{"compound": "HfVGa", "space_group": "P4/nmm", "method": "PBEsol+DMFT", "linear specific heat coefficient γ [mJ/(mol K²)]": 7.908}